formula & symmetry & system & functional & remark & result \\
\hline
Mo$_2$TiWTe$_8$ & P$\bar{6}$m2 & iodine at the tellurium position (I$_\text{Te}$) (site 1 of 4), substitution level 1/24 & DFT-HSE06 & - & average DOS within approximately ±0.4 eV of the Fermi level 0.244 states/eV per atom \\
CaZrNb2B8 & Immm & - & DFT-r2SCAN & - & average DOS within approximately ±0.4 eV of the Fermi level 0.154 states/eV per atom \\
Ni$_3$Hf$_4$P$_8$ & P$\bar{4}$m2 & zirconium at the hafnium position (Zr$_\text{Hf}$) (10-fold site), 12.5% Zr-doped & rMS-RPBEl & - & average DOS within approximately ±0.4 eV of the Fermi level 0.392 states/eV per atom \\
Co$_6$ZrP$_4$ & P$\bar{6}$m2 & biaxially strained by +1.2% in the (10$\bar{1}$0) plane & MS0 & - & average DOS within approximately ±0.4 eV of the Fermi level 0.667 states/eV per atom \\
Pt$_3$FeY$_2$Ge$_4$ & P$\bar{4}$m2 & - & DFT-PBEsol & - & average DOS within approximately ±0.4 eV of the Fermi level 0.531 states/eV per atom \\
Cu$_3$La$_4$S$_4$O$_4$ & Fmm2 & - & r2SCAN+rVV10 & - & average DOS within approximately ±0.4 eV of the Fermi level 0.416 states/eV per atom \\
RhHfP & Pnma & biaxially strained by +3% in the (001) plane & DFT (LDA) & doubtful & average DOS within approximately ±0.4 eV of the Fermi level 0.258 states/eV per atom \\
AgCd5 & I4/mcm & - & HSEsol & - & average DOS within approximately ±0.4 eV of the Fermi level 0.259 states/eV per atom \\
D024 Pt$_3$Ti & P6$_3$/mmc & tin at the titanium position (Sn$_\text{Ti}$) (site 2 of 2), substitution level 1/8 & SCAN+rVV10 & doubtful: the average over energy may be far from the value at the Fermi level itself, and can even change the other way & average DOS within approximately ±0.4 eV of the Fermi level 0.486 states/eV per atom \\
SnSi5C4Ge2 & P3m1 & - & SCAN & - & average DOS within approximately ±0.4 eV of the Fermi level 0.129 states/eV per atom \\
In$_4$Cu$_4$Pb$_3$Mg$_3$ & C2/m & - & DFT-r2SCAN & - & average DOS within approximately ±0.4 eV of the Fermi level 0.310 states/eV per atom \\
Ge$_2$Si$_5$C & Cm & boron at the silicon position (B$_\text{Si}$) (site 4 of 5), substitution level 1/30 & DFT-PBEsol & - & average DOS within approximately ±0.4 eV of the Fermi level 0.118 states/eV per atom \\
IrNiCu2Al4 & Cmm2 & neutral Ir vacancy, 32-atom cell & DFT-HSE06 & - & average DOS within approximately ±0.4 eV of the Fermi level 0.240 states/eV per atom \\
NbCs$_2$F$_4$ & I4/mmm & with the lattice vectors of Cs$_2$VF$_4$ & DFT-PBEsol & - & average DOS within approximately ±0.4 eV of the Fermi level 0.662 states/eV per atom; maximum phonon frequency at Γ (simulation cell) 521.2 cm⁻¹ \\
Co$_8$Y$_2$SiGe & Immm & - & DFT-PBEsol & - & average DOS within approximately ±0.4 eV of the Fermi level 1.443 states/eV per atom; spin polarization near E$_F$ -55.37 %; largest on-site spin moment 0.892 Bohr magnetons \\
anti-ThCr2Si2-type BiGd$_2$O$_2$ & - & - & DFT-HSE06 & - & average DOS within approximately ±0.4 eV of the Fermi level 0.111 states/eV per atom; spin polarization near E$_F$ -1.16 %; largest on-site spin moment 6.862 Bohr magnetons \\
barium disilicide & P6/mmm & - & rev-vdW-DF2 & - & average DOS within approximately ±0.4 eV of the Fermi level 0.494 states/eV per atom \\
TaSbRh$_6$ & P4/mmm & periodic 1/1 multilayer & optB88-vdW & - & average DOS within approximately ±0.4 eV of the Fermi level 0.686 states/eV per atom \\
Ni$_6$MoNb & P$\bar{6}$m2 & periodic 1/1 multilayer & MGGAC & - & average DOS within approximately ±0.4 eV of the Fermi level 0.756 states/eV per atom \\
Ca$_4$LiP$_3$N$_6$ & Im$\bar{3}$m & with the lattice vectors of LiCa$_4$B$_3$N$_6$ & DFT-r2SCAN & - & average DOS within approximately ±0.4 eV of the Fermi level 0.388 states/eV per atom \\
Hf2Nb7C6 & P1 & - & r2SCAN+SOC & - & average DOS within approximately ±0.4 eV of the Fermi level 0.302 states/eV per atom \\
Al$_{12}$Mn & Im$\bar{3}$ & gold at the aluminum position (Au$_\text{Al}$), 2.08% Au-doped & DFT (LDA) & - & average DOS within approximately ±0.4 eV of the Fermi level 0.323 states/eV per atom \\
CoIr$_2$Ru$_3$ & P$\bar{3}$m1 & platinum at the iridium position (Pt$_\text{Ir}$), 25% Pt-doped & WC & - & average DOS within approximately ±0.4 eV of the Fermi level 1.137 states/eV per atom; spin polarization near E$_F$ -4.28 %; net magnetic moment of the simulation cell (spin only) 2.085 Bohr magnetons; largest on-site spin moment 1.170 Bohr magnetons \\
Pd3CuNi2In6 & R-3 & on the lattice of Pd3CuAu2In6 & DFT-PBEsol & - & average DOS within approximately ±0.4 eV of the Fermi level 0.457 states/eV per atom \\
Ge4As7N & R3 & on the lattice of Si4As7N & DFT-HSE06 & - & average DOS within approximately ±0.4 eV of the Fermi level 0.185 states/eV per atom \\
Hf$_3$Te$_2$ & I4/mmm & - & LDA+U+SOC & - & average DOS within approximately ±0.4 eV of the Fermi level 0.710 states/eV per atom \\
ZrGa2-type Al$_2$Ti & - & antimony at the titanium position (Sb$_\text{Ti}$), substitution level 1/12 & MVS & - & average DOS within approximately ±0.4 eV of the Fermi level 0.436 states/eV per atom \\
S3 Se1 V1 W1 & P3m1 & - & DFT (LDA) & - & average DOS within approximately ±0.4 eV of the Fermi level 0.382 states/eV per atom; spin polarization near E$_F$ -11.31 %; largest on-site spin moment 0.582 Bohr magnetons \\
D03 trimanganese silicide & - & palladium at the silicon position (Pd$_\text{Si}$), substitution level 1/8 & SOGGA & - & average DOS within approximately ±0.4 eV of the Fermi level 1.321 states/eV per atom; spin polarization near E$_F$ 31.62 %; net magnetic moment of the simulation cell (spin only) 55.2 Bohr magnetons; largest on-site spin moment 2.793 Bohr magnetons \\
Pd$_2$CaGeSi & P4/nmm & neutral palladium-site vacancy (V$_\text{Pd}$) (5-fold site), 30-atom supercell & r2SCAN+SOC & - & average DOS within approximately ±0.4 eV of the Fermi level 0.447 states/eV per atom \\
Ir$_3$Ca$_5$O$_{12}$ & P$\bar{6}$2m & boron at the oxygen position (B$_\text{O}$) (5-fold site), substitution level 1/24 & DFT-HSE06 & doubtful: the average over energy may be far from the value at the Fermi level itself, and can even change the other way & average DOS within approximately ±0.4 eV of the Fermi level 0.229 states/eV per atom \\
Zn$_4$YMg & P6/mmm & tin at the magnesium position (Sn$_\text{Mg}$), substitution level 1/6 & DFT-PBEsol & - & average DOS within approximately ±0.4 eV of the Fermi level 0.421 states/eV per atom \\